DFT results

With HSE, we obtain for CaHfRuO₆ in P3̄1c, trigonal a computed band gap of 0.4 eV.

Calculations on Ca₂LaZn₃ in P4/mmm, tetragonal with r²SCAN yield a computed band gap of 0.0 eV.

With HSE, we obtain for Ca₄Se₃Cl₂ in R3̄m, rhombohedral a computed band gap of 3.5 eV.

With r2SCAN+rVV10, we obtain for Tl₃Sc₂USe₆ in C2/m, monoclinic a computed band gap of 0.6 eV.